First-principles data

According to r2SCAN, MgTi4N5 [#71] has a volume of 9.5 Å³/atom.
According to PBEsol, Co incorporated on the Ta sublattice (Co_Ta) in TaTe4 [#66] (1 in 8) has a net spin moment of the cell of 2 μB and a largest spin moment on one atom of 1.503 μB.
At the r2SCAN level, Ti2VTe4 [#8] shows an electrons per atom (filled shells, Ti 3d) of 2.8, a band centre from the valence band top (filled shells, Ti 3d) of -2.14 eV, an electrons per atom (filled shells, V 3d) of 3.9, a band centre from the valence band top (filled shells, V 3d) of -1.58 eV, an electrons per atom (filled shells, Te 5s) of 1.8 and a band centre from the valence band top (filled shells, Te 5s) of -11.70 eV.
According to r2SCAN+rVV10, the (001) surface of In4Sb3Se [I-42m] (ending in half a plane of In over 2 Sb) has a work function of 3.98 eV.
At the PBEsol level, CrIr5RhPd [#123] (remark: doubtful) shows a magnetic moment of 0.04 μB/atom.
At the HSE06 level, Ag3O4 [#14] shows a sizes of the largest moments within atomic spheres (Ag) of 0.23 μB and a sizes of the largest moments within atomic spheres (O) of 0.14 μB.
According to r2SCAN+rVV10, Ca2PaScBi4 [#10] has an electron density of states mass of 1.2 m_e, an effective density of conduction states at 300 K of 3.3e+19 per cm³, a distance to the next conduction band of 0.00 eV, a hole mass of 0.78 m_e, a hole density of states mass of 1.3 m_e and an effective density of valence states at 300 K of 3.8e+19 per cm³.
According to a model fitted to full electron-phonon transport (PBEsol, on bands fitted to HSE06's), CdIn2S4 [#227] has a best power factor with electrons, as a mean over directions, by a model fitted to full matrix elements of 3.7 μW/(cm K²).
At the r2SCAN level, CaY2S4 [#63] shows a mean Bader basin volume (Ca) of 14.1 Å³, a mean Bader basin volume (Y) of 14.3 Å³ and a mean Bader basin volume (S) of 31.0 Å³.
According to r2SCAN, V3Mn2 [#123] has a permittivity at 633 nm (ε1) of 6.0 and a permittivity at 633 nm (ε2) of 20.
According to r2SCAN, Cs2Cd2F7 [#12] has a magnetisation of 0.053 T and a spin polarisation at Fermi level of -100 %.
According to r2SCAN, NaSrVO4 [#14] has a mean Bader charge (Na) of 0.89 e, a mean Bader charge (Sr) of 1.65 e, a mean Bader charge (V) of 2.21 e and a mean Bader charge (O) of -1.19 e.
According to r2SCAN+rVV10, Ba8Pt3S [#166] (remark: metallic, and in good metals electrons carry most of the heat) has a bulk over shear modulus of 2.60, a longitudinal sound speed of 2.18 km/s, a transverse sound speed of 1.10 km/s, a mean sound speed of 1.23 km/s, a Debye temperature of 103 K and a minimum lattice thermal conductivity of 0.19 W/(m K).
According to r2SCAN, Bi5Ru2O12 [#12] has a magnetic moment of 0.00 μB/atom.
According to r2SCAN+rVV10 shifted to the HSE06 gap, Rb3PuBr7 [#8] has a computed onset above band gap of 0.01 eV, an onset of direct absorption at 10 per μm of 2.91 eV, a direct absorption at 589 nm of 1.7 per μm and an efficiency of an ideal solar cell 0.5 μm thick by direct absorption of 23.9 %.
At the r2SCAN level, Rb3Tm(BO3)2 [#164] shows a nearest neighbours (B–O) of 1.39 Å, a nearest neighbours (Tm–O) of 2.24 Å and a nearest neighbours (Rb–O) of 2.83 Å.
At the r2SCAN level, CaZn5Al7 [#44] (remark: metallic, and in good metals electrons carry most of the heat) shows a bulk over shear modulus of 3.90, a longitudinal sound speed of 4.95 km/s, a transverse sound speed of 2.17 km/s, a mean sound speed of 2.45 km/s, a Debye temperature of 286 K and a minimum lattice thermal conductivity of 0.79 W/(m K).
According to r2SCAN, the 193Ir Mössbauer spectrum of Mg2IrCu [#225] has an isomer shift against Ir metal (Ir) of 0.74 mm/s and a quadrupole splitting (Ir) of 0.00 mm/s.
According to r2SCAN, MgCd4S5 [#160] (remark: signs depend on the cell's orientation) has a second-harmonic coefficient (d33) of -11.9 pm/V, a second-harmonic coefficient (d22) of 9.41 pm/V and a second-harmonic coefficient (d31) of 6.17 pm/V.
According to r2SCAN, BaPdPtGa2 [#129] has a nearest neighbours (Pd–Ga) of 2.57 Å, a nearest neighbours (Pt–Ga) of 2.60 Å and a nearest neighbours (Ba–Pd) of 3.39 Å.
According to r2SCAN+rVV10, W3MoTe2Se6 [#187] has a formation energy of -0.51 eV/atom.
At the r2SCAN+rVV10 with HSE06 band edges level, S on O's site in C10H12CdN4O4 [P-1] (site 2i at 0.13 0.29 0.89) (remark: further charges may be stable) shows a unpaired electrons (charge +1) of 1 and a unpaired electrons (charge 0) of 0.00.
At the r2SCAN level, Sc5HfN5 [#12] shows a permittivity at 633 nm (ε1) of 0.47 and a permittivity at 633 nm (ε2) of 7.6.
At the HSE06 level, Si incorporated on the Ge sublattice (Si_Ge) (5-fold site) in LaNiGe3 [#107] (1 in 15) shows a substitution energy of -0.02 eV.